According to LDA, ZnMg<sub>3</sub>S<sub>4</sub> in P-43m has a cell volume of 168.1 Å³ and a number of formula units Z of 1.
At the PBEsol level, Al<sub>6</sub>CuNi<sub>2</sub>Pt in P3m1 shows a cell volume of 144.1 Å³ and a number of formula units Z of 1.
According to r2SCAN, CoHfGe in P-62m has a cell volume of 136.5 Å³ and a number of formula units Z of 3.
At the AM05 level, fcc Ir in Fm-3m shows a cell volume of 55.72 Å³ and a number of atoms in the cell of 4.
At the SevenNet-0 (machine-learned potential) level, ZrGeO4 in I-4m2 shows a cell volume (Z = 2) of 156.2 Å³.
According to PBE, LuSiGeNbO<sub>8</sub> in I-4m2 has a cell volume (Z = 2) of 278.3 Å³.
At the TM level, CuCoHfSi<sub>2</sub> in I-4m2 shows a cell volume of 133.6 Å³, a number of atoms in the cell of 10 and a volume per atom of 13.36 Å³.
According to HISS, Ni<sub>8</sub>Re in I4/mmm has a cell volume of 192.2 Å³, a number of atoms in the cell of 18 and a volume per atom of 10.68 Å³.
According to r2SCAN, Ag<sub>2</sub>NaCsSe<sub>2</sub> in P-3m1 has a cell volume (6 atoms) of 160.8 Å³.
At the PBEsol level, Mg<sub>2</sub>Cd<sub>3</sub>Te<sub>5</sub> in R3m shows a cell volume (hexagonal axes) of 1017 Å³, a number of atoms in the cell of 30 and a volume per atom of 33.89 Å³.
According to r2SCAN, W<sub>9</sub>VNb<sub>2</sub> in Immm has a cell volume (Z = 2) of 383.1 Å³ and a volume per atom of 15.96 Å³.
At the PBEsol level, InAgRb<sub>2</sub>Br<sub>6</sub> in Fm-3m shows a cell volume of 1280 Å³ and a number of formula units Z of 4.
According to r2SCAN, AgMoBaP<sub>3</sub> in P-1 has a cell volume of 498.2 Å³, a number of atoms in the cell of 24 and a volume per atom of 20.76 Å³.
According to PBE, UPtTe in Imm2 has a cell volume of 280.1 Å³ and a number of atoms in the cell of 12.
According to r2SCAN, Sr2CaPd7Pt2 in R-3m has a cell volume (hexagonal axes) of 686.5 Å³ and a number of formula units Z of 3.
At the r2SCAN level, Pb<sub>2</sub>Li<sub>7</sub> in P-3m1 shows a cell volume (Z = 1) of 166.1 Å³.
According to r2SCAN, Sc<sub>2</sub>BeS<sub>4</sub> in Pnma has a cell volume (Z = 4) of 547.1 Å³.
At the BLYP+D3(BJ) level, cubic strontium stannate in Pm-3m shows a cell volume of 70.19 Å³ and a number of atoms in the cell of 5.
According to r2SCAN+SOC, BaMg2Zn2 in Cmmm has a cell volume (10 atoms) of 259.6 Å³.
According to MACE-MPA-0 (machine-learned potential), NiGd in Cmcm has a cell volume (8 atoms) of 165.7 Å³ and a volume per atom of 20.72 Å³.
According to r2SCAN, Ni<sub>15</sub>MnGe<sub>4</sub> in P4/mmm has a cell volume (20 atoms) of 221.6 Å³.
At the r2SCAN level, VMnO<sub>3</sub> in Pna2<sub>1</sub> shows a cell volume (Z = 8) of 433.6 Å³.
According to LDA, HfN in P63mc has a cell volume of 56.27 Å³, a number of formula units Z of 2 and a volume per atom of 14.07 Å³.
At the PBEsol level, Rh<sub>2</sub>IrSc in P4/mmm shows a cell volume of 58.38 Å³, a number of atoms in the cell of 4 and a volume per atom of 14.60 Å³.